DFT results

| Crystal | Symmetry | Method | Result |
|---|---|---|---|
| BaCdAsF | P4/nmm | DFT-r2SCAN | cell volume V (Z = 2) 189.1 Å³; volume per atom 23.64 Å³ |
| orthorhombic CdMg2Te3 | Cmc2_1 | r2SCAN+rVV10 | unit cell volume 811.2 Å³; number of atoms in the cell 24 |
| Ba3GeS5 | Pnma | SCAN | conventional cell volume 1003 Å³; number of atoms in the cell 36 |
| Cu3PS4 | Pmn21 | r2SCAN+D3(BJ) | volume of the conventional unit cell 269.1 Å³; number of formula units Z 2; volume per atom 16.82 Å³ |
| LaAg2Sn2 | I4/mmm | SOGGA11 | unit cell volume (Z = 2) 259.2 Å³ |
| Nd4HgTe3 | Cmmm | r2SCAN+rVV10 | cell volume V 505.8 Å³; number of formula units Z 2 |
| trigonal MnAg2TeO6 | P-31c | DFT-r2SCAN | volume of the conventional unit cell 253.8 Å³; number of formula units Z 2 |
| cubic SnGe | F-43m | DFT-PBEsol | conventional cell volume 228.1 Å³; number of formula units Z 4; volume per atom 28.51 Å³ |
| tetragonal TbSF | P4/nmm | SevenNet-0 (machine-learned potential) | unit cell volume 99.55 Å³; number of atoms in the cell 6 |
| orthorhombic ordered Ge0.5Sn0.5O2 | Cmmm | DFT-r2SCAN | cell volume V (12 atoms) 128.0 Å³; volume per atom 10.67 Å³ |
| monoclinic Cu3CsSe2 | C2/m | r2SCAN+rVV10 | unit cell volume (Z = 4) 506.6 Å³ |
| tetragonal CuTi5Sb2 | I4/mcm | DFT-r2SCAN | unit cell volume (32 atoms) 556.2 Å³; volume per atom 17.38 Å³ |
| monoclinic Fe2MnLi6O6 | C2/m | r2SCAN+U | cell volume V (Z = 2) 270.0 Å³ |
| Sn4S5 | I4/m | DFT-HSE06 | unit cell volume 439.7 Å³; number of formula units Z 2 |
| hexagonal PdRe | P-6m2 | r2SCAN+rVV10 | unit cell volume 28.86 Å³; number of atoms in the cell 2 |
| tetragonal Ga3Mn | P4_2/mnm | DFT-PBEsol | unit cell volume (Z = 4) 254.6 Å³ |